DFT results

Calculations on Hf4InPd15 [P4/mmm] with DFT-r2SCAN yield a number of 5d electrons per hafnium atom in filled states of 2.7, an occupied Hf 5d band centre relative to E_F of -3.44 eV, a number of 4d electrons per palladium atom in filled states of 9.3, an occupied Pd 4d band centre relative to E_F of -3.29 eV, a number of 5s electrons per indium atom in filled states of 1.2 and an occupied In 5s band centre relative to E_F of -5.67 eV.